Computed values

According to DFT-LDA, CsCl-type ruthenium aluminide has a conventional cell volume of 25.79 Å³ and a number of formula units Z of 1.

At the rev-vdW-DF2 level, lanthanum fluoride (LaF3) (space group P6_3/mmc, No. 194) shows a conventional cell volume (Z = 2) of 110.0 Å³ and a volume per atom of 13.75 Å³.

At the r2SCAN+rVV10 level, L11 PdAg shows a conventional cell volume (hexagonal axes, 6 atoms) of 94.08 Å³.

At the DFT (PBEsol) level, ZrMn4Al8 (space group I4/mmm, No. 139) shows a conventional cell volume (26 atoms) of 360.2 Å³ and a volume per atom of 13.85 Å³.

At the r2SCAN meta-GGA level, defect chalcopyrite cadmium thioaluminate shows a conventional cell volume of 318.4 Å³ and a number of formula units Z of 2.

At the SevenNet-l3i5 (machine-learned potential) level, CsZnGaF6 (space group P312) shows a conventional cell volume of 164.6 Å³ and a number of formula units Z of 1.

At the r2SCAN meta-GGA level, Pb2STe (space group P2/m, No. 10) shows a conventional cell volume of 124.5 Å³ and a number of formula units Z of 1.

At the EAM (force field) level, Ti3Al5 (space group Pmmm, No. 47) shows a conventional cell volume of 137.8 Å³, a number of atoms in the cell of 8 and a volume per atom of 17.23 Å³.

At the PBE+U level, Gd9Co7In14 (space group Fm-3m, No. 225) shows a conventional cell volume of 2712 Å³, a number of atoms in the cell of 120 and a volume per atom of 22.60 Å³.

According to SOGGA11, NaNbSe3 (space group R-3, No. 148) has a conventional cell volume (hexagonal axes, 30 atoms) of 861.5 Å³ and a volume per atom of 28.72 Å³.

At the r2SCAN meta-GGA level, potassium calcium chloride (KCaCl3) (space group R3c, No. 161) shows a conventional cell volume (hexagonal axes) of 887.1 Å³ and a number of formula units Z of 6.

At the DFT-LDA level, In7N3Sb4 (space group R3) shows a conventional cell volume (hexagonal axes) of 1000 Å³ and a number of atoms in the cell of 42.

At the r2SCAN meta-GGA level, La2Ir4ZnSb3 (space group P-4m2, No. 115) shows a conventional cell volume of 209.3 Å³, a number of formula units Z of 1 and a volume per atom of 20.93 Å³.

At the DFT (PBEsol) level, HgZnSe2 (space group Cm, No. 8) shows a conventional cell volume of 405.6 Å³ and a number of atoms in the cell of 16.

At the r2SCAN+rVV10 level, Ba4AgI2Br (space group P2/m) shows a conventional cell volume of 324.8 Å³, a number of atoms in the cell of 8 and a volume per atom of 40.60 Å³.

According to r2SCAN+D3(BJ), CsAuH3 (space group I4/mmm, No. 139) has a conventional cell volume (Z = 4) of 360.3 Å³.

At the r2SCAN meta-GGA level, magnesium phosphide (Mg3P2) (space group P4_2/nmc, No. 137) shows a conventional cell volume of 870.8 Å³, a number of atoms in the cell of 40 and a volume per atom of 21.77 Å³.

According to PET-OMAD-S (machine-learned potential), yttrium phosphide (YP) (space group Fm-3m, No. 225) has a conventional cell volume (8 atoms) of 175.9 Å³.

According to HSE06 hybrid DFT, La2Lu2Co2Sn5 (space group Cm, No. 8) has a conventional cell volume of 530.5 Å³ and a number of atoms in the cell of 22.

According to optB86b-vdW, Ge3TeSe2 (space group P-3m1, No. 164) has a conventional cell volume of 304.3 Å³ and a number of formula units Z of 2.

At the MACE-MPA-0 (machine-learned potential) level, Pd2AuGaSn (space group P3m1, No. 156) shows a conventional cell volume of 95.45 Å³ and a number of atoms in the cell of 5.

According to r2SCAN meta-GGA, Ag3ScI6 (space group P31m) has a conventional cell volume (10 atoms) of 378.5 Å³ and a volume per atom of 37.85 Å³.

According to r2SCAN meta-GGA, Ni2ZnGaGe (space group P3m1, No. 156) has a conventional cell volume (5 atoms) of 67.60 Å³.

At the PBE+U level, Cr2MnFeO6 (space group C2/c, No. 15) shows a conventional cell volume (40 atoms) of 457.2 Å³.